RbK2CdBr5 (I4/mcm) by r²SCAN+rVV10 -> field gradient Vzz (Rb) -1.33 ×10²¹ V/m², field gradient's asymmetry (Rb) 0.00, quadrupole coupling size (Rb) 4.28 MHz, highest NQR line (Rb) 2.14 MHz, field gradient Vzz (K) -1.62 ×10²¹ V/m², field gradient's asymmetry (K) 0.25